## Sc4Pd2AuIn (R-3m)
r2SCAN results
electrons per atom (filled shells, In 5s): 1.3
band centre from the Fermi level (filled shells, In 5s): -6.08 eV
electrons per atom (filled shells, In 5p): 2.8
band centre from the Fermi level (filled shells, In 5p): -2.39 eV

## C11H10CdN2O5 (P-1, No. 2)
r²SCAN+rVV10 results
electrons per atom (filled shells, C 2p): 2.6
band centre from the valence band top (filled shells, C 2p): -4.86 eV
electrons per atom (filled shells, O 2p): 4.8
band centre from the valence band top (filled shells, O 2p): -3.40 eV

## C6H9AsO6 (arsenic(III) acetate) (R3c, No. 161)
r²SCAN+rVV10 results
electrons per atom (filled shells, C 2p): 2.5
band centre from the valence band top (filled shells, C 2p): -4.32 eV
electrons per atom (filled shells, H 1s): 0.6
band centre from the valence band top (filled shells, H 1s): -4.08 eV
electrons per atom (filled shells, As 4s): 1.6
band centre from the valence band top (filled shells, As 4s): -7.40 eV

## LaZn4Si3 (P4/mmm, No. 123)
r2SCAN results
electrons per atom (filled shells, La 5d): 2.4
band centre from the Fermi level (filled shells, La 5d): -3.64 eV
electrons per atom (filled shells, La 4f): 0.3
band centre from the Fermi level (filled shells, La 4f): -1.71 eV
electrons per atom (filled shells, Zn 3d): 9.9
band centre from the Fermi level (filled shells, Zn 3d): -8.22 eV